Within DFT-HSE06, a native O interstitial (O_i) in glassy Zr–Al–O (18.2 at.% Zr, 18.2 at.% Al and 63.6 at.% O) (averaged over sites, EF = E_VBM, relative to O2 molecules) (remark: this method failed its lab check; a learned potential made the glass) is found to have an E_f (q = +1) of -0.20 eV, an E_f (q = 0) of 0.61 eV, an E_f (q = -1) of 2.93 eV and an E_f (q = -2) of 4.72 eV.
B at the Si position (B_Si) in glassy Si–N–O (36.4 at.% Si, 18.2 at.% N and 45.5 at.% O) (averaged over sites, EF = E_VBM, μ_B from α-rhombohedral B and μ_Si from elemental Si) was studied in DFT-r2SCAN (remark: the same calculation in HSE06 failed its lab check in oxides; a learned potential made the glass), where its E_f (q = 0) equals 2.24 eV and its E_f (q = -1) equals 3.22 eV.
A native O interstitial (O_i) in glassy Hf–Si–N–O (18.2 at.% Hf, 18.2 at.% Si, 18.2 at.% N and 45.5 at.% O) (averaged over sites, EF = E_VBM, relative to O2 molecules) was studied in DFT-r2SCAN (remark: the same calculation in HSE06 failed its lab check in oxides; a learned potential made the glass), where its E_f (q = +1) equals -1.15 eV, its E_f (q = 0) equals -0.93 eV, its E_f (q = -1) equals 0.17 eV and its E_f (q = -2) equals 0.86 eV.
Within DFT-r2SCAN, Sn at the Al position (Sn_Al) in glassy Al–Hf–O (25 at.% Al, 12.5 at.% Hf and 62.5 at.% O) (averaged over sites, EF = E_VBM, μ_Sn from grey Sn, μ_Al from fcc Al) (remark: the same calculation in HSE06 failed its lab check; a learned potential made the glass) is found to have an E_f (q = +1) of 2.71 eV, an E_f (q = 0) of 5.91 eV and an E_f (q = -1) of 8.01 eV.
Ti at the Si position (Ti_Si) in glassy silicon-nitrogen (42.9 at.% Si and 57.1 at.% N) (site-averaged, EF at the VBM, referenced to ω-Ti and elemental Si) was studied in DFT-r2SCAN (remark: the same calculation in HSE06 failed its lab check in oxides; a learned potential made the glass), where its E_f (q = +1) equals -0.92 eV, its E_f (q = 0) equals -1.13 eV, its E_f (q = -1) equals 1.34 eV and its E_f (q = -2) equals 3.81 eV.
Cl on O's site in amorphous Si2N2O (mean over sites, Fermi level at the valence band's top, against Cl2 molecules and O2 molecules) was studied in DFT-HSE06 (remark: this method failed its lab check in oxides; a learned potential made the glass), where its E_f (q = +1) equals 2.39 eV, its E_f (q = 0) equals 5.52 eV and its E_f (q = -1) equals 8.10 eV.
A neutral Cl-site vacancy (V_Cl) in rocksalt lithium chloride (neutral charge state, unpaired electrons: 1) was studied in RPA+ on r2SCAN's orbitals (remark: this method missed its lab check), where its E_f relative to half a free Cl2 molecule equals 5.18 eV.